MACE-MPA-0 (machine-learned potential) predicts that TaAg2Cu (space group No. 123) has a unit cell volume (Z = 1) of 64.89 Å³ and a volume per atom of 16.22 Å³. DFT-PBEsol gives Ba3Er4O9 (space group No. 146) a cell volume (hexagonal axes) of 778.6 Å³ and a number of formula units Z of 3.